r2SCAN meta-GGA predicts that Y2HfIr4Si3 in P-4m2, no. 115 has an average interband ε₂ between 800 and 2500 nm of 25.